Calculated properties

We ran PET-OMAD-S (machine-learned potential) on orthorhombic InI (indium monoiodide) [Cmcm, orthorhombic] (under 3 GPa) and found that its VRH shear modulus G is 14.33 GPa, its isotropic Young's modulus in the Voigt–Reuss–Hill (VRH) scheme is 37.99 GPa, its Poisson's ratio (Hill) is 0.325, its longitudinal sound speed in the polycrystalline material is 2.915 km/s, its v_t (polycrystal) is 1.484 km/s and its Debye temperature from elastic wave velocities is 157.9 K.
When a freestanding sheet of ZrTe2 (zirconium(IV) telluride) (uniaxial ε = +1% along the shortest lattice translation) is calculated with PBEsol, the density of states within about 0.2 eV of the Fermi energy is 0.323 states/eV per atom, the strain energy is 0.731 meV per atom and the σ_2D (uniaxial, tensile positive) is 0.424 N/m.
When tetragonal TlAg2PSe4 [I-42m, tetragonal] is calculated with HSE06, the calculated smallest direct band-gap energy E_g,dir is 1.82 eV.
We ran r2SCAN on Sc3Pt3AlSi2 [P-62m] and found that its mass density is 9.00 g/cm³, its energy above the convex hull of competing phases is 21 meV per atom, its E_coh is 5.91 eV/atom and its density of states at the Fermi energy is 0.43 per eV per atom.
When trigonal Cu6I5Cl [P3m1, trigonal] is calculated with r2SCAN+rVV10, the mass density is 5.83 g/cm³ and the E_coh is 3.01 eV/atom.
We ran r2SCAN on rhombohedral KScO2 [R-3m, rhombohedral] and found that its calculated bandgap is 4.18 eV.
We ran HSE06 on tetragonal CaH2B2O5 [I-42m, tetragonal] and found that its calculated bandgap is 6.72 eV.
We ran HSE06 on Al2Te5 [C2/m] and found that its calculated bandgap is 1.43 eV.
When orthorhombic GeBrCl [Pnma, orthorhombic] is calculated with r2SCAN+rVV10, the average volume per atom is 29.4 A^3/atom.
We ran SevenNet-0 (machine-learned potential) on monoclinic Li4YTaO6 [C2, monoclinic] (+1.6% [100] uniaxial strain) and found that its strain energy is 0.617 meV per atom and its uniaxial tensile stress (negative in compression) is 1.150 GPa.
We ran r2SCAN on PaAs [Fm-3m] and found that its enthalpy of formation is -1.21 eV/atom.
We ran PBEsol on tetragonal NaLaTi2O6 (sodium lanthanum titanate) [I-42m, tetragonal] (-2.4% (001) biaxial strain) and found that its strain energy is 14.21 meV per atom and its mean in-plane stress σ_∥ (positive = tensile) is -8.251 GPa.
We ran r2SCAN+rVV10 on adamite (Zn2(AsO4)(OH)) and found that its maximum Brillouin figure of merit n⁷p²/(ρv) is 37.5 10⁻⁹ m² s/kg, its pressure derivative of the average refractive index (dn/dP) is 2.15 10⁻³ per GPa, its maximum stress-optic coefficient is 7.2 per TPa and its largest longitudinal-mode acousto-optic figure of merit is 0.98 10⁻¹⁵ s³/kg.
We ran PET-OMAD-S (machine-learned potential) on Cd2TeS [Cm] and found that its average volume per atom is 29.2 A^3/atom.
When Sc4MgCo6Ge6 [Im-3m] is calculated with r2SCAN (remark: the magnetic order is undecided), the maximum local moment m_max is 0.96 μB, the magnetization is 0.07 T, the magnitude of the spin polarisation of the Fermi-level density of states is 58 % and the energy by which FM order is favored over the best competing order is -23 meV per magnetic atom.
When SrTlInGa2 [I-4m2] is calculated with r2SCAN, the total magnetic moment per atom is 0.00 μB/atom.
When tetragonal LiBaTaS4 [I-4, tetragonal] is calculated with r2SCAN, the mass density is 3.95 g/cm³, the energy above the convex hull of competing phases is 21 meV per atom and the E_coh is 4.97 eV/atom.
When CuGaO2, doped with 10^20.7 cm⁻³ Mg, grown at 570 °C with anion share 0.7 and copper share 1 is calculated with r2SCAN (remark: an upper limit), the base-10 logarithm of the compensating charge per cubic centimeter is 12.
When a freestanding sheet of PbCl2 (plumbous chloride) (same cell size and shape as PbBr2) is calculated with PBE, the softest optical mode frequency at q = 0 (negative if unstable) is 59.93 cm⁻¹.
When trigonal LiTi2S4 [P3m1, trigonal] is calculated with vdW-DF-cx, the barrier height for layer gliding is 1.03 meV/Å^2.
We ran LDA on a sheet of 1T-PtSe2 [P-3m1] (2 layers) (remark: doubtful: it includes the strain energy of another functional's geometry) and found that its energy of cleavage is 0.45 J/m².
When trigonal TlBiF4 [P3_121, trigonal] is calculated with PBE, the total magnetic moment per atom is 0.00 μB/atom.
We ran PBE on tetragonal K2PdCl6 (dipotassium hexachloropalladate) [P4/mnc, tetragonal] and found that its total magnetic moment per atom is 0.00 μB/atom.
When TaNb2CN2 [P-6m2] is calculated with r2SCAN, the density of states within about 0.2 eV of the Fermi energy is 0.392 states/eV per atom, the VRH shear modulus G is 201.8 GPa, the isotropic Young's modulus in the Voigt–Reuss–Hill (VRH) scheme is 499.7 GPa, the C11 is 582.2 GPa, the C12 is 202.1 GPa and the C13 is 123.6 GPa.
We ran r2SCAN on cubic TaWVRu [F-43m, cubic] and found that its average volume per atom is 15.0 A^3/atom.
When monoclinic Cs6LaSc(AsO4)4 [P2/c, monoclinic] is calculated with r2SCAN, the mass density is 4.77 g/cm³, the energy above the convex hull of competing phases is 9 meV per atom and the E_coh is 4.63 eV/atom.
We ran rSCAN on an As atom occupying a Ge lattice site (As_Ge) (site 2 of 5) in orthorhombic SnGe7 [Amm2, orthorhombic] (x_As = 14.3%) and found that its density of states within about 0.4 eV of the Fermi energy is 0.245 states/eV per atom.
When a freestanding sheet of monoclinic Hf3ZrSe8 [C2/m, monoclinic] (number of layers: 1) is calculated with r2SCAN+D3(BJ), the energy of cleavage is 0.34 J/m².
We ran r2SCAN+rVV10 on hexagonal TlLuTe2 [P6_3/mmc, hexagonal] and found that its average volume per atom is 33.2 A^3/atom.
When hexagonal ZrRhSi [P-62m, hexagonal] is calculated with r2SCAN, the average volume per atom is 15.9 A^3/atom.
When hexagonal Al3Ge [P6_3/mmc, hexagonal] is calculated with r2SCAN, the average volume per atom is 16.5 A^3/atom.
We ran r2SCAN, from the optical spectrum on tetragonal BaGeSiH [P4/nmm, tetragonal] (wavelength: 633, thickness: 10) and found that its plasma frequency of the conduction electrons is 5.04 eV.